{"compound": "zinc-blende BP", "space_group": "F-43m", "system": "+1% uniaxial strain along [110]", "experimental value": "unstrained BP (F-43m): refractive index = 3.1 (at 589 nm); unstrained BP (zinc-blende, F-43m): electronic permittivity = 8.2", "method": "r²SCAN", "lowest optical phonon at the zone centre (negative if imaginary) [cm⁻¹]": 805.1, "mean electronic relative permittivity": 8.750, "long-wavelength refractive index (mean over directions)": 2.958}
{"compound": "AuCuSc2Te4", "space_group": "No. 121", "method": "PET-OMAD-S+D3(BJ) (machine-learned potential)", "lowest optical phonon at the zone centre (negative if imaginary) [cm⁻¹]": -29.67}
{"compound": "Au6LiAg", "space_group": "Cmmm", "system": "-1.5% uniaxial strain along [010]", "method": "GGA-PBEsol", "lowest optical phonon at the zone centre (negative if imaginary) [cm⁻¹]": 54.08}
{"compound": "Na2Pt", "space_group": "No. 225", "method": "GGA-PBEsol", "lowest optical phonon at the zone centre (negative if imaginary) [cm⁻¹]": 147.4}